Calculations on alpha-BeH2 (space group Ibam) with DFT (r2SCAN) yield a gap slope with pressure of -73.8 meV/GPa, a calculated gap slope with log volume of 1.91 eV, a calculated least direct gap slope with log volume of 1.91 eV and a hydrostatic bulk modulus of 25.8 GPa. With r2SCAN+U, we obtain for CoGaCrO4 (space group P4122) a gap slope with pressure of 16.0 meV/GPa, a calculated gap slope with log volume of -3.34 eV, a calculated least direct gap slope with log volume of -3.36 eV, a log moment slope with log volume of 0.14 and a hydrostatic bulk modulus of 209 GPa. Calculations on Sr2BiScO6 (space group R-3) with DFT (r2SCAN) yield a gap slope with pressure of 50.6 meV/GPa, a calculated gap slope with log volume of -7.12 eV, a calculated least direct gap slope with log volume of -7.12 eV and a hydrostatic bulk modulus of 141 GPa. With r2SCAN+U+rVV10, we obtain for PdMn2O6 (space group C2/m) a gap slope with pressure of -20.6 meV/GPa, a calculated gap slope with log volume of 0.99 eV, a calculated least direct gap slope with log volume of 1.17 eV, a log moment slope with log volume of 0.12 and a hydrostatic bulk modulus of 47.9 GPa. Calculations on C4H9NOS2 (space group P-1) with r2SCAN+rVV10 yield a gap slope with pressure of -64.2 meV/GPa, a calculated gap slope with log volume of 0.78 eV, a calculated least direct gap slope with log volume of 1.62 eV and a hydrostatic bulk modulus of 12.2 GPa. Calculations on zuktamrurite (iron diphosphide) with DFT (r2SCAN) yield a gap slope with pressure of 4.8 meV/GPa, a calculated gap slope with log volume of -0.89 eV, a calculated least direct gap slope with log volume of -1.48 eV and a hydrostatic bulk modulus of 185 GPa. Calculations on ordered Ba0.5Ca0.5Te2 (space group P4/nbm) with r2SCAN+rVV10 yield a gap slope with pressure of -19.5 meV/GPa, a calculated gap slope with log volume of 0.72 eV, a calculated least direct gap slope with log volume of 1.67 eV and a hydrostatic bulk modulus of 36.8 GPa. With r2SCAN+rVV10, we obtain for orthorhombic antiperovskite Ba3GeO a gap slope with pressure of -36.9 meV/GPa, a calculated gap slope with log volume of 1.56 eV, a calculated least direct gap slope with log volume of 1.50 eV and a hydrostatic bulk modulus of 42.3 GPa. With r2SCAN+rVV10, we obtain for C8H12N12 (space group P21/c) a gap slope with pressure of 10.0 meV/GPa, a calculated gap slope with log volume of -0.14 eV, a calculated least direct gap slope with log volume of -0.23 eV and a hydrostatic bulk modulus of 14.3 GPa. Calculations on Co2CuF9 (space group C2) with r2SCAN+U yield a gap slope with pressure of 18.8 meV/GPa, a calculated gap slope with log volume of -1.93 eV, a log moment slope with log volume of 0.09 and a hydrostatic bulk modulus of 103 GPa. Calculations on NaAu(CN3S2)2·3H2O (space group P-1) with r2SCAN+rVV10 yield a gap slope with pressure of -118 meV/GPa, a calculated gap slope with log volume of 2.03 eV and a hydrostatic bulk modulus of 17.3 GPa. Calculations on kilchoanite (tricalcium disilicate) with DFT (r2SCAN) yield a gap slope with pressure of 51.5 meV/GPa, a calculated gap slope with log volume of -4.70 eV, a calculated least direct gap slope with log volume of -4.51 eV and a hydrostatic bulk modulus of 91.2 GPa.